Simulation summary

We ran r²SCAN+rVV10 with HSE06 band edges on an Al substitutional on Ge in As3GeInZn (space group Cm) (optimal growth conditions for forming the defect) and found that its formation energy with Fermi level at valence band top (charge 0) is 0.14 eV and its formation energy with Fermi level at valence band top (charge -1) is 0.19 eV.
We ran DFT-r2SCAN on Co2NiSb6 (space group P-31m) and found that its electrons per atom (filled shells, Sb 5p) is 3.3 and its band centre from the Fermi level (filled shells, Sb 5p) is -3.15 eV.
When gamma-CuTi (+3% (110) biaxial strain) is calculated with SevenNet-l3i5 (machine-learned potential), the energy relative to the unstrained cell is 17.27 meV/atom and the mean in-plane stress, positive in tension is 6.107 GPa.
When Hf2Mo (space group I4/mmm) (on the lattice of Ti2Mo) is calculated with DFT-r2SCAN, the lowest optical phonon at the zone centre (negative if imaginary) is 107.5 cm⁻¹.
When Ca4F2O7Si2 (space group P21/c) is calculated with DFT-r2SCAN, the mean on site force constant (Ca) is 135 N/m, the mean on site force constant (Si) is 761 N/m, the mean on site force constant (O) is 291 N/m and the mean on site force constant (F) is 86 N/m.
When zinc indium telluride (ZnIn2Te4) (space group I-42m) is calculated with r²SCAN and r²SCAN+rVV10 (remark: signs depend on the cell's orientation), the ions' part of the Pockels coefficient (r41) is 0.87 pm/V and the ions' part of the Pockels coefficient (r63) is -0.35 pm/V.
When TlAgSe (space group Pnma) is calculated with DFT-r2SCAN, the strongest infrared line is 112 cm-1, the strongest infrared line's intensity is 180 km/mol, the total infrared intensity is 589 km/mol and the highest polar longitudinal frequency is 152 cm-1.
We ran DFT-r2SCAN on Y3Au2Zn9 (space group Immm) and found that its computed band gap with spin-orbit coupling is 0.00 eV.
We ran CHGNet 0.3.0+D3(BJ) (machine-learned potential) on C34H26 (space group P-1) (remark: without LO-TO splitting) and found that its top optical phonon is 3210 cm-1.
We ran r²SCAN+rVV10 shifted to the HSE06 gap on Cs2RbAlCl6 (cesium rubidium aluminum chloride) (space group Fm-3m) and found that its onset of direct absorption at 10 per μm is 7.39 eV, its direct absorption at 589 nm is 0.00 per μm and its efficiency of an ideal solar cell 0.5 μm thick by direct absorption is 0.0 %.
When AgScSe2 (silver scandium selenide) (space group P-3m1) is calculated with DFT-r2SCAN, the volume is 21.8 Å³/atom.
When the 99Ru Mössbauer spectrum of Mn2RuZnN (space group P4/mmm) is calculated with DFT-r2SCAN, the isomer shift against Ru metal (Ru) is -0.54 mm/s, the quadrupole coupling (Ru) is -0.30 mm/s, the field gradient Vzz (Ru) is -3.92 ×10²¹ V/m² and the field gradient's asymmetry (Ru) is 0.00.
When CHfNTi (space group Pmn21) is calculated with PET-MAD-S 1.6 (machine-learned potential), the volume is 11.6 Å³/atom.
When the Ti-Cr-Fe compound Ti4CrFe3 (space group P4/mmm) is calculated with PBEsol+DMFT, the largest lasting moment of a d shell in the paramagnet is 0.750 μB, the largest instantaneous moment of a d shell is 2.141 μB and the mass enhancement of the quasiparticles is 1.442.
When AlSSi (space group R-3m) (temperature: 600 K) is calculated with r²SCAN+rVV10, the median speed (heat carriers along the worst direction) is 2.0 km/s and the median lifetime (heat carriers along the worst direction) is 35 ps.
We ran DFT-r2SCAN on AgCdSb (silver cadmium antimonide) (space group F-43m) and found that its energy of formation is -0.01 eV/atom.